Simulation summary

1. CdTe (110) (F-43m)/InSb (110) (F-43m) interface: r²SCAN+rVV10 (remark: this method missed its lab check) CBO (CdTe relative to InSb) 0.39 eV
2. F-43m GaAs(110) on F-43m InP(110): r²SCAN+rVV10 (remark: this method missed its lab check) CBO (GaAs relative to InP) 0.19 eV; vs measured: the interface of InP with GaAs: conduction band offset 0.43 eV (in size)